Calculations on Li3MnPtO6 (C2) with DFT-r2SCAN yield a Néel point of 96 K, a magnetic transition temperature (MFA) of 174 K, a width of the magnon spectrum of 186 meV and a spin-wave velocity along the slowest direction of 3.2 km s⁻¹.
Calculations on YPt2Sn (#194) (uniaxially strained by -3% along [1-100]) with DFT-r2SCAN yield an a of 4.443 Å, a unit-cell edge length c of 9.180 Å, a ρ_calc of 12.38 g/cm^3, an average distance from each atom to its closest neighbor of 2.753 Å, a shortest Y–X distance (X in the first shell) of 2.940 Å and a maximum first-shell Y–neighbour separation r_max of 3.120 Å.
Calculations on SrTiF6 (#166) with HSE06+BSE yield an E_b (lowest direct exciton) of 2.929 eV, an energy of the first bright exciton of 4.447 eV and a refractive index at 589 nm including excitonic effects of 1.704.
With DFT-r2SCAN, we obtain for RbOH·H2O (#36) a highest polar LO phonon frequency of 3705 1/cm.
Calculations on NaLiIn2Te4 (#82) with r2SCAN+D3(BJ) yield a directionally averaged hole effective mass (harmonic mean) of 0.458 mₑ.
With DFT-PBEsol, we obtain for ordered GaSb0.75As0.25 (#38) a V/N of 28.7 Å³/atom.
With DFT-r2SCAN, we obtain for Sr4CaFe2O6S2 (P-4m2) a Néel point of 409 K, a magnetic transition temperature (MFA) of 966 K, a Curie–Weiss θ of -1040 K, a width of the magnon spectrum of 102 meV and a maximum magnon velocity of 42 km s⁻¹.
Calculations on xilingolite (Pb3Bi2S6) with r2SCAN + spin-orbit coupling yield a spin-splitting energy ΔE (VB) of 0.00 meV, a k-linear spin-splitting coefficient of the valence band of 0.00 eV Å, a spin-splitting energy ΔE (CB) of 0.00 meV and a spin-splitting parameter α of the conduction band of 0.00 eV Å.
With the study of a defect (r2SCAN, against HSE06's band edges), we obtain for Mn in an interstitial position (Mn_{i}) in β-SiB3 a defect formation energy at mid-gap under the most favorable growth conditions of 1.59 eV and an interstitial formation energy at mid-gap (elemental reference) of 0.64 eV.
With DFT-r2SCAN, we obtain for NaEu(CO3)2 (#26) a computed direct gap E_g^dir of 0.45 eV.
Calculations on KMgScS3 (#11) with r2SCAN+rVV10 shifted to the HSE06 gap yield an absorption threshold for vertical transitions at α = 1 μm⁻¹ of 3.74 eV, a computed offset of the absorption onset above the band gap of 0.47 eV, an absorption threshold for vertical transitions at α = 10 μm⁻¹ of 3.96 eV, a direct contribution to the absorption coefficient at 589 nm of 0.00 per μm and a η_max of an ideal 0.5 μm thick solar cell (direct transitions only) of 0.5 %.
Calculations on Pr4O4Se3 (#38) with DFT-r2SCAN (remark: signs depend on the cell's orientation) yield a piezoelectric stress coefficient e15 of 1.24 C m⁻², a piezoelectric stress coefficient e24 of -0.02 C m⁻², a piezoelectric stress coefficient e31 of 0.19 C m⁻², a piezoelectric stress coefficient e32 of -0.08 C m⁻² and a piezoelectric stress coefficient e33 of 0.02 C m⁻².
Calculations on LiSrSb (#62) (300 K) with r2SCAN+rVV10 yield a κ_L ∥ a (within one 100 nm grain) of 2.5 W/m·K, a b-axis κ_ph within one 100 nm crystallite of 3.2 W/m·K and a κ_L along c in a single 100 nm grain of 2.1 W/m·K.
Calculations on Mg5TiGa2 (#21) with DFT-PBEsol yield a magnetic moment per atom of 0.12 μB/atom.
With DFT-r2SCAN, we obtain for TaB (#63) a modulus of rigidity (G) of 228 GPa and a modulus of elasticity in tension of 547 GPa.
Calculations on Hf3ZrS8 (R-3m) with HSE06 + spin-orbit coupling yield a S (undoped, τ ∝ 1/DOS, 900 K) of -468 μV K⁻¹.